1. BeN4Na2 (Aea2, orthorhombic): DFT (r2SCAN) unit-cell volume 669.2 Å³, number of atoms in the cell 56
2. Ca3Se2Te (P-3m1, trigonal): DFT (r2SCAN) unit-cell volume (78 atoms) 2195 Å³, volume per atom 28.14 Å³
3. ilmenite-type AsLiO3: DFT (LDA) unit-cell volume (hexagonal axes, Z = 6) 281.2 Å³
4. iron boride (Fe3B2) (Immm, orthorhombic): DFT (r2SCAN) unit-cell volume 89.60 Å³, number of atoms in the cell 10, volume per atom 8.960 Å³